Calculated properties

Within r²SCAN, Co1 Li4 S7 Sn2 in No. 5 (remark: another spin order may be lower) is found to have a magnetic moment per formula unit of 3.00 μB.